Computed values

crystal	symmetry	method	ρλ along the worst axis [×10⁻¹⁶ Ω m²]
CaIr2Zn2B (calcium iridium zinc boride)	P4/mmm, tetragonal	DFT-r2SCAN	18.6
RhBiSb (rhodium bismuth antimonide)	P21/c, monoclinic	DFT-r2SCAN	226
CaIr2Al4	Pnma	DFT-r2SCAN	27.3
MgCuAl intermetallic	Amm2, orthorhombic	DFT-r2SCAN	20.1